Calculated properties

When Sc2Al (space group P6_3/mmc, hexagonal) is calculated with revTPSS, the magnetic moment is 0.00 μB/formula unit.

We ran r²SCAN on L12-ordered Fe3Pt and found that its net magnetic moment is 9.29 μB per formula unit.

We ran r2SCAN+rVV10 on Cu5Te2F (space group P321, trigonal) and found that its total magnetic moment is 0.00 μB/formula unit.

When SrCaSi2N4 (space group I-4, tetragonal) is calculated with r²SCAN, the net magnetic moment is 0.00 μB/formula unit.

When MgZr2Ga2 (space group P4/mbm, tetragonal) is calculated with r²SCAN, the magnetic moment is 0.00 μB/formula unit.

We ran r2SCAN+rVV10 on Pb2P2Se6 (space group P-31c) and found that its total spin moment is 0.00 μB/formula unit.

We ran r²SCAN on FeB (space group Pnma, orthorhombic) and found that its net magnetic moment is 2.08 μB/formula unit.

When ScNbGe (space group P4/nmm, tetragonal) is calculated with PBEsol, the net moment is 0.00 μB/formula unit.

We ran r2SCAN+rVV10 on K2NbCl6 (space group P4/mnc) (remark: the magnetic order is undecided) and found that its magnetic moment per formula unit is 1.00 μB.

When MnV2O7 (space group P21/c) is calculated with r2SCAN+U, the net magnetisation is 0.00 μB per formula unit.

When RbGa7 (space group R-3m, rhombohedral) is calculated with r²SCAN, the total spin moment per formula unit is 0.00 μB.

When MnSnBr6 (space group R-3) is calculated with HSE06, the magnetic moment per formula unit is 0.00 μB.

We ran r²SCAN on AgAuBe68 (space group P3, trigonal) and found that its total spin moment per formula unit is 0.00 μB.

We ran r²SCAN on BaIrP (space group P2_13, cubic) and found that its magnetic moment is 0.00 μB/formula unit.

We ran PBE on ZrNb3 (space group Fm-3m, cubic) and found that its magnetic moment is 0.00 μB/formula unit.

When NaCu4FeO8 (space group F-43m, cubic) is calculated with r²SCAN, the total magnetic moment is 3.00 μB per formula unit.

When Ca2LuS3 (space group P-3m1, trigonal) is calculated with r²SCAN, the magnetic moment is 0.00 μB/formula unit.

We ran r2SCAN+rVV10 on Pb3HfSiS7 (space group P6_3, hexagonal) and found that its magnetic moment is 0.00 μB per formula unit.

When TiMn3P2 (space group Pmn2_1, orthorhombic) is calculated with r²SCAN, the total magnetic moment is 0.00 μB per formula unit.

When Ce2FeIr3Si4 (space group P-4m2, tetragonal) is calculated with r²SCAN, the total spin moment is 0.00 μB/formula unit.

We ran PBEsol on ZnMoF6 (space group R-3, rhombohedral) and found that its net moment per formula unit is 2.0 μB.

When CsPaO3 (space group P63/mmc) is calculated with r²SCAN, the net magnetisation is 0.00 μB per formula unit.

When NiHfSe2 (space group P3m1, trigonal) is calculated with r²SCAN, the magnetic moment is 0.00 μB/formula unit.

When LiCrGeO4 (space group P-4m2, tetragonal) is calculated with HSE06, the magnetic moment is 0.00 μB/formula unit.

We ran r²SCAN on Ho4Ga3Ge (space group Pmm2) (remark: 4f moments left out; the magnetic order is undecided) and found that its magnetic moment is 1.03 μB per formula unit.

We ran r2SCAN+rVV10 on Ni2FeSe4 (space group C2/m, monoclinic) and found that its net magnetic moment is 1.73 μB per formula unit.

When Cs2UOBr5 (space group I4mm, tetragonal) is calculated with r2SCAN+U, the magnetic moment is 0.00 μB/formula unit.

When Co5Ge3 (space group Cmcm, orthorhombic) is calculated with r²SCAN, the net moment is 0.00 μB/formula unit.

We ran r²SCAN on RbNaPdH2 (space group Cmcm, orthorhombic) and found that its magnetic moment per formula unit is 0.00 μB.

When Sr2MnO4F2·H2O (space group P-42_1m, tetragonal) is calculated with r2SCAN+U (remark: the magnetic order is undecided), the total spin moment is 0.00 μB/formula unit.

When CoPdPt2 (space group R3m, rhombohedral) is calculated with r²SCAN, the total magnetic moment is 2.99 μB per formula unit.

When RaTi2As2O (space group P4/mmm, tetragonal) is calculated with r²SCAN, the magnetic moment per formula unit is 0.00 μB.